Pb3O2Br2 (Pnma) | r2SCAN+rVV10 and r2SCAN | electron polaron coupling constant α 2.61 | Eb (electron polaron) 72 meV | conduction-band polaron mass 0.97 mₑ | mean longitudinal optical phonon energy 26 meV
cesium octahydrotriborate (Cmcm) | r2SCAN meta-GGA | electron polaron coupling constant α 5.59 | mean longitudinal optical phonon energy 22 meV